First-principles data

DFT-r2SCAN run on CdAl2SnSb4 (I-4) finished: cell volume (16 atoms) = 511.7 Å³, volume per atom = 31.98 Å³